## Ca2BiNbO6 (Cmc21)
r2SCAN results
vibrational entropy (50 K): 23 J/(mol K)
vibrational entropy (100 K): 70 J/(mol K)
vibrational entropy (200 K): 162 J/(mol K)
vibrational entropy (298 K): 236 J/(mol K)
vibrational entropy (600 K): 390 J/(mol K)
vibrational entropy (1000 K): 512 J/(mol K)

## LaNb2O6 (No. 12)
r2SCAN results
energy above hull: 70 meV/atom
cohesive energy: 6.90 eV/atom
states at Fermi level: 0.08 per eV per atom
unenhanced Sommerfeld coefficient: 1.62 mJ/(mol K²)
density: 5.45 g/cm³

## TaMoSe4 (No. 187)
r²SCAN+rVV10 results
energy above hull: 18 meV/atom
cohesive energy: 5.02 eV/atom
states at Fermi level: 0.25 per eV per atom
unenhanced Sommerfeld coefficient: 3.48 mJ/(mol K²)
density: 7.63 g/cm³
formation energy with spin-orbit coupling: -0.831 eV/atom

## CuMg6CoO8 (No. 123)
r²SCAN+U results
energy above hull: 27 meV/atom
states at Fermi level: 0.05 per eV per atom
unenhanced Sommerfeld coefficient: 1.8 mJ/(mol K²)
density: 4.40 g/cm³

## BiFeSbO6 (No. 149)
r²SCAN+U results
isochoric heat capacity (50 K): 27.9 J/(mol K)
isochoric heat capacity (100 K): 72.9 J/(mol K)
isochoric heat capacity (200 K): 141.3 J/(mol K)
isochoric heat capacity (298 K): 177.3 J/(mol K)
isochoric heat capacity (600 K): 210.6 J/(mol K)
isochoric heat capacity (1000 K): 219.6 J/(mol K)

## WC-type ZrSe (No. 187)
r2SCAN results
energy above hull: 0.0 meV/atom
cohesive energy: 5.66 eV/atom
states at Fermi level: 0.08 per eV per atom
unenhanced Sommerfeld coefficient: 0.38 mJ/(mol K²)
density: 7.02 g/cm³

## MgPt2B (P6222)
r2SCAN results
energy above hull: 52 meV/atom
cohesive energy: 5.39 eV/atom
states at Fermi level: 0.38 per eV per atom
unenhanced Sommerfeld coefficient: 3.60 mJ/(mol K²)
density: 11.85 g/cm³
formation energy with spin-orbit coupling: -0.543 eV/atom

## CoCu6 (C2/m)
PBEsol+DMFT results
electronic heat capacity coefficient γ: 31.591 mJ/(mol K²)

## SrCe4S8 (No. 12)
r²SCAN+rVV10 results
energy above hull: 146 meV/atom
cohesive energy: 5.52 eV/atom
states at Fermi level: 1.62 per eV per atom
unenhanced Sommerfeld coefficient: 49.7 mJ/(mol K²)
density: 3.75 g/cm³

## La2Zn2In (No. 127)
r2SCAN results
energy above hull: 28 meV/atom
cohesive energy: 3.12 eV/atom
states at Fermi level: 0.85 per eV per atom
unenhanced Sommerfeld coefficient: 9.95 mJ/(mol K²)
density: 6.78 g/cm³

## amorphous Zr54La46 oxynitride with 11% N
r²SCAN+rVV10 results
remark: a learned potential made the glass
vibrational entropy at 300 K: 2.71 k_B per atom
zero-point energy: 59.1 meV/atom

## BaNiAlSi2 (R-3m)
PET-MAD, harmonic, at constant volume, on a structure that the potential relaxed and DFT didn't results
harmonic heat capacity at 298 K by a learned potential: 112.0 J/(mol K)

## antifluorite Na2Se (No. 225)
PET-OMAD-S (machine-learned potential) results
mean linear thermal expansion coefficient at 300 K: 31.00 10⁻⁶/K
mean Grüneisen parameter at 300 K: 1.439
heat capacity at constant pressure at 300 K: 74.88 J/(mol K)
entropy at 298.15 K: 113.31 J/(mol K)

## NdRh3B2 (No. 191)
r2SCAN results
energy above hull: 13 meV/atom
states at Fermi level: 0.46 per eV per atom
unenhanced Sommerfeld coefficient: 6.54 mJ/(mol K²)
density: 9.78 g/cm³

## Y6Si2TeSe3 (No. 12)
r²SCAN+rVV10 results
energy above hull: 35 meV/atom
cohesive energy: 5.52 eV/atom
states at Fermi level: 0.29 per eV per atom
unenhanced Sommerfeld coefficient: 8.2 mJ/(mol K²)
density: 5.24 g/cm³
formation energy with spin-orbit coupling: -1.659 eV/atom

## HfNb2Mo8 (No. 12)
r2SCAN results
energy above hull: 39 meV/atom
cohesive energy: 5.91 eV/atom
states at Fermi level: 0.49 per eV per atom
unenhanced Sommerfeld coefficient: 12.9 mJ/(mol K²)
density: 10.41 g/cm³
formation energy with spin-orbit coupling: -0.072 eV/atom